Within r2SCAN+rVV10, KTa3S6 in R-3 is found to have a magnetic moment of 0.00 μB per formula unit.
Within r²SCAN, K12WO6 in P21/c is found to have a magnetic moment of 0.00 μB/formula unit.
Within r²SCAN, Tl$_{2}$BiInSe$_{4}$ in R$\bar{3}$m, #166 is found to have a net moment per formula unit of 0.00 μB.
Ba$_{3}$Mo$_{2}$O$_{8}$ in C2, #5 was studied in r2SCAN+U, where its net magnetic moment equals 0.00 μB/formula unit.
Within HSE, KCdScTe3 in R3m is found to have a magnetic moment per formula unit of 0.00 μB.
Within r2SCAN+U+rVV10, V(AsO4)F in P212121 is found to have a magnetic moment per formula unit of 1.00 μB.
Within r²SCAN, Cu$_{2}$AuGe in Pmma, #51 is found to have a magnetic moment of 0.00 μB per formula unit.
La$_{5}$RhTe$_{4}$ in R$\bar{3}$m, #166 was studied in r2SCAN+rVV10, where its net moment equals 0.00 μB/formula unit.
CsPbBi in Imm2 was studied in r2SCAN+rVV10, where its total spin moment equals 0.00 μB per formula unit.
KSi$_{18}$C$_{18}$H$_{12}$Br in P312, #149 was studied in r²SCAN, where its magnetic moment per formula unit equals 0.00 μB.
Within rSCAN, olivine lithium iron arsenate (remark: not the ground state) is found to have a magnetic moment per formula unit of 4.00 μB.
PtC$_{8}$S$_{4}$F$_{12}$ in P2$_{1}$/c, #14 was studied in r2SCAN+D4, where its total magnetic moment equals 0.00 μB per formula unit.
PbIn15O24 in P2 was studied in HSE, where its magnetic moment equals 0.00 μB/formula unit.
NiCuAl$_{2}$ in Cmmm, #65 was studied in r²SCAN, where its net magnetic moment equals 0.00 μB/formula unit.
Tl$_{3}$TiF$_{6}$ in Immm, #71 was studied in r2SCAN+U (remark: the magnetic order is undecided), where its magnetic moment equals 1.0 μB per formula unit.
Within r²SCAN, Ba3V2O8 in R-3m is found to have a net moment per formula unit of 0.00 μB.
BiNb$_{2}$S$_{4}$ in Pmc2$_{1}$, #26 was studied in r2SCAN+rVV10, where its net moment equals 0.00 μB/formula unit.
Within PBEsol+U, ZnCoO2 in Pmmm is found to have a net magnetic moment of 0.00 μB/formula unit.
V$_{3}$RuP$_{4}$ in Pmna, #53 was studied in r²SCAN, where its total magnetic moment equals 0.00 μB per formula unit.
GdY$_{3}$O$_{4}$F$_{4}$ in Cm, #8 was studied in BEEF-vdW (remark: another spin order may be lower), where its total magnetic moment per formula unit equals 7.00 μB.
Within r2SCAN+rVV10, KAgSe$_{2}$ in P2$_{1}$/c, #14 is found to have a total spin moment per formula unit of 0.00 μB.
Ni$_{9}$In$_{2}$Ga in P4/mmm, #123 was studied in r²SCAN, where its magnetic moment equals 2.79 μB per formula unit.
LiBa$_{4}$GaSb$_{4}$ in P2$_{1}$, #4 was studied in r2SCAN+rVV10, where its net moment per formula unit equals 0.00 μB.
GdIn$_{3}$O$_{6}$ in Ia$\bar{3}$, #206 was studied in r²SCAN (remark: the magnetic order is undecided), where its magnetic moment equals 7.0 μB/formula unit.
CoPtNi$_{6}$ in P4/mmm, #123 was studied in GGA-PBE (remark: another spin order may be lower), where its net moment equals 5.97 μB/formula unit.
Within optB86b-vdW, Co$_{2}$Pd$_{3}$Pt$_{3}$ in Fmmm, #69 (remark: another spin order may be lower) is found to have a net magnetic moment per formula unit of 6.01 μB.
rocksalt erbium antimonide in Fm$\bar{3}$m, #225 was studied in RPBE (remark: other calculations of this phase find no net moment), where its total spin moment equals 2.75 μB per formula unit.
Ti$_{2}$MnFe in P4/mmm, #123 was studied in LDA (VWN), where its net magnetic moment per formula unit equals 0.28 μB.
Mn$_{3}$Si (trimanganese silicide) in P6$_{3}$/mmc, #194 was studied in LDA (remark: not the ground state), where its magnetic moment equals 4.27 μB per formula unit.
K$_{2}$CrPN$_{4}$ in I$\bar{4}$, #82 was studied in r²SCAN, where its magnetic moment per formula unit equals 1.00 μB.
FeRh4Si2 in R-3m was studied in r²SCAN, where its total magnetic moment equals 4.18 μB per formula unit.
Within r²SCAN, CrV3Se6 in R3 is found to have a magnetic moment of 9.0 μB per formula unit.